DFT results

Sr3MgO4 (Pm-3m) was studied in GGA-PBEsol (remark: doubtful: the cell and its end members may not have kept one structure), where its energy of mixing from SrO and MgO in the Fm-3m structure equals 219.6 meV/atom.